First-principles data

| formula | space group | theory | constant-volume heat capacity at 50 K [J/(mol K)] | constant-volume heat capacity at 100 K [J/(mol K)] | constant-volume heat capacity at 200 K [J/(mol K)] | constant-volume heat capacity at 298 K [J/(mol K)] | constant-volume heat capacity at 600 K [J/(mol K)] | constant-volume heat capacity at 1000 K [J/(mol K)] |
|---|---|---|---|---|---|---|---|---|
| La₂CuS₄ | P2₁/c | r2SCAN | 53.9 | 106.4 | 149.1 | 161.7 | 171.5 | 173.6 |
| ordered Sr₀.₈Ca₀.₂Te | I4/mmm | r2SCAN+rVV10 | 26.0 | 41.2 | 47.4 | 48.8 | 49.6 | 49.8 |
| CaTi₃O₇ | Pnma | r2SCAN | 25 | 78 | 158 | 201 | 250 | 265 |
| Ag₃SbTe₄ | Pmn2₁ | r2SCAN+rVV10 | 112.8 | 165.6 | 189.6 | 195.2 | 198.4 | 199.2 |
| LiAg₂VO₄ | I4̄ | r2SCAN | 49.6 | 83.2 | 131.2 | 156.8 | 185.6 | 193.6 |
| BaAu₂SiSe₃S | P1 | r2SCAN+rVV10 | 87.2 | 134.4 | 172.0 | 185.6 | 196.0 | 198.4 |
| AgRhGeS4 | Imma | r2SCAN | 32.9 | 81.2 | 135.8 | 155.4 | 169.4 | 172.9 |
| Pd₂MnSn | Fm3̄m | r2SCAN | 43.6 | 76.4 | 92.8 | 96.4 | 98.8 | 99.6 |